Calculated properties

compound  symmetry  theory  result
Zr2Ti3VN8  Cm  GGA-PBEsol  volume of the conventional unit cell (28 atoms) 279.8 Å³; volume per atom 9.992 Å³
CrIrSi  Pnma  GGA-PBE  volume of the conventional unit cell 168.1 Å³; number of atoms in the cell 12; volume per atom 14.01 Å³
FeZn  P4/mmm  r²SCAN  volume of the conventional unit cell 25.02 Å³; number of atoms in the cell 2; volume per atom 12.51 Å³
Ni3Ir2PtCu9  Cm  PET-OMat-S (machine-learned potential)  volume of the conventional unit cell 374.3 Å³; number of atoms in the cell 30